Reported measurements

By experiment, one obtains for TlBa2CaCu2O7 (1212, P4/mmm, 13 atoms per cell) a cell volume of 190.8 Å³.